With r2SCAN, we obtain for Ti3Nb (No. 59) a L* of 81, an a* coordinate in CIELAB color space of 0.00, a CIELAB b* of 2 and a CIE 1976 a,b chroma of 2. With r2SCAN, we obtain for Hf3CuAl3Ge2 (No. 189) a mean Bader charge on hafnium atoms of 1.33 e, a mean Bader charge on copper atoms of -2.78 e, a mean Bader charge on aluminum atoms of 1.17 e and a mean Bader charge on germanium atoms of -2.36 e. Calculations on C6H20N6O8Pt (No. 2) with r²SCAN + SOC yield a valence-band spin splitting of 0.00 meV, a valence-band linear Rashba/Dresselhaus spin-splitting coefficient of 0.00 eV Å, a conduction band spin-splitting energy of 0.00 meV and a spin-splitting strength α in the conduction band of 0.00 eV Å. With GW (G₀W₀@HSE06), we obtain for Hg2CdSe3 (No. 9) a theoretical minimum direct band gap of 0.47 eV, a quasiparticle renormalization factor Z at the VBM of 0.73 and a spectral weight of the quasiparticle peak at the CBM of 0.75. With r²SCAN+rVV10, we obtain for As2O2Cl6 (P21/c) an RMS atomic displacement (As, a axis, 298 K) of 0.131 Å, an rms vibrational amplitude of As in the b direction at 298 K of 0.148 Å, an rms thermal displacement of As atoms parallel to c at 298 K of 0.141 Å, an RMS atomic displacement (O, a axis, 298 K) of 0.143 Å, an rms vibrational amplitude of O in the b direction at 298 K of 0.140 Å and an rms thermal displacement of O atoms parallel to c at 298 K of 0.177 Å. Calculations on Sc2RhPd (Fm-3m) with r2SCAN yield a real relative permittivity (n² − k²) at 633 nm of -4.5 and an imaginary relative permittivity (2nk) at 633 nm of 9.1. With r²SCAN+rVV10 with HSE06 band edges, we obtain for F on S's site in MgCd4S5 (R3m) (site 3a at 0 0 0.35, in the growth that favours it most) an E_form (EF at midgap) of 1.34 eV. With HSE06 + SOC, we obtain for hole carriers in ordered CdSe0.5S0.5 (No. 156) a Seebeck coefficient S at T = 600 K and doping concentration 1e+18 cm⁻³ of 576 uV/K, a Seebeck coefficient S at T = 600 K and doping concentration 1e+19 cm⁻³ of 381 uV/K, a Seebeck coefficient S at T = 600 K and doping concentration 1e+20 cm⁻³ of 208 uV/K and a Seebeck coefficient S at T = 600 K and doping concentration 1e+21 cm⁻³ of 85 uV/K.